Computed values

[LDA] AlGa2P3 (space group Imm2): cell volume V (12 atoms) = 239.9 Å³
[OFR2] HfMoB2 (space group Amm2): cell volume V = 90.47 Å³, number of formula units Z = 2
[r2SCAN] Zn3Ir (space group I4/mmm): cell volume V (Z = 2) = 108.6 Å³
[r2SCAN] Ni3Sn-type LaAl3 (space group P63/mmc): cell volume V = 179.3 Å³, number of atoms in the cell = 8
[r2SCAN] InPtCuCe2 (space group Pmc21): cell volume V (Z = 2) = 225.5 Å³
[r2SCAN] Si3C (space group P3m1): cell volume V = 58.86 Å³, number of atoms in the cell = 4, volume per atom = 14.71 Å³
[r2SCAN] La4NiAg2Ga (space group R-3m): cell volume V (hexagonal axes, 24 atoms) = 624.1 Å³
[r2SCAN] Ag4Pd2InSb (space group Immm): cell volume V (Z = 2) = 289.2 Å³
[r2SCAN] KTaB2O6 (space group R-3): cell volume V (hexagonal axes, Z = 3) = 376.2 Å³
[r²SCAN+rVV10] Y6O6Te2ClF (space group R3m): cell volume V (hexagonal axes) = 856.3 Å³, number of atoms in the cell = 48
[PBEsol] C14 Fe2Ta: cell volume V (12 atoms) = 148.0 Å³
[r²SCAN+rVV10] CaBaAsF (space group P4/nmm): cell volume V = 210.0 Å³, number of formula units Z = 2, volume per atom = 26.25 Å³
[PBE] RuRhAl2 (space group P4/mmm): cell volume V (4 atoms) = 54.00 Å³
[r²SCAN+rVV10] C7H12AgN5S3 (space group P-1): cell volume V = 561.7 Å³, number of formula units Z = 2
[PBE] VAlCd4O8 (space group P2/m): cell volume V (14 atoms) = 167.7 Å³, volume per atom = 11.98 Å³
[r2SCAN] PrKO2 (space group R-3m): cell volume V (hexagonal axes) = 218.0 Å³, number of atoms in the cell = 12